Within r2SCAN, YCo2B6 (Immm, no. 71) is found to have a unit cell volume (Z = 2) of 157.9 Å³. Hf2Nb2VN5 (P3m1, no. 156) was studied in r2SCAN, where its unit cell volume equals 108.0 Å³, its number of atoms in the cell equals 10 and its volume per atom equals 10.80 Å³. MgAgPt3Si (R3m, no. 160) was studied in r2SCAN, where its unit cell volume (hexagonal axes, 18 atoms) equals 288.5 Å³. O2F (Cm, no. 8) was studied in r2SCAN+rVV10, where its unit cell volume equals 78.54 Å³, its number of formula units Z equals 2 and its volume per atom equals 13.09 Å³. Within LDA, B2PSb (R3m) is found to have a unit cell volume (hexagonal axes) of 350.8 Å³ and a number of formula units Z of 6. Within MACE-MPA-0 (machine-learned potential), InGa3Al4As8 (R3m, no. 160) is found to have a unit cell volume (hexagonal axes) of 1160 Å³, a number of atoms in the cell of 48 and a volume per atom of 24.16 Å³. Ba2Lu2O5 (Ima2, no. 46) was studied in HSE06, where its unit cell volume equals 642.9 Å³ and its number of atoms in the cell equals 36. AgMn2AsTe4 (I-42m) was studied in PBEsol (remark: not the ground state), where its unit cell volume (Z = 2) equals 489.5 Å³. CaHfGe2 (P21/m, no. 11) was studied in r2SCAN, where its unit cell volume equals 1682 Å³, its number of formula units Z equals 20 and its volume per atom equals 21.03 Å³. Within PBEsol, MnRhNiSn (F-43m, no. 216) is found to have a unit cell volume (Z = 4) of 227.6 Å³. Within optPBE-vdW, MoCr4Mg (F-43m) is found to have a unit cell volume (24 atoms) of 320.3 Å³ and a volume per atom of 13.35 Å³. tetragonal PbTiO3 (P4mm) was studied in PBEsol, where its unit cell volume (Z = 1) equals 63.55 Å³. In3CuAl3Ge2 (P-62m, no. 189) was studied in r2SCAN, where its unit cell volume (Z = 1) equals 173.1 Å³ and its volume per atom equals 19.24 Å³. Within MACE-MPA-0 (machine-learned potential), RbCrS2O8 (P-3, no. 147) is found to have a unit cell volume (Z = 1) of 177.4 Å³ and a volume per atom of 14.79 Å³. Mg6In8Ga (R-3) was studied in PBEsol, where its unit cell volume (hexagonal axes, Z = 3) equals 1058 Å³. Within PBEsol, CuGeAsTe (R3m) is found to have a unit cell volume (hexagonal axes) of 290.4 Å³, a number of atoms in the cell of 12 and a volume per atom of 24.20 Å³.